Calculated properties

We ran PBE+U on Mn1 Na1 O3 Sr1 [Cmce] and found that its unit cell volume is 751.7 Å³, its number of atoms in the cell is 48 and its volume per atom is 15.66 Å³.
When Cu1 Ga1 Se4 Si1 [I-4] is calculated with PET-MAD-S 1.6 (machine-learned potential), the unit cell volume (Z = 2) is 326.5 Å³ and the volume per atom is 23.32 Å³.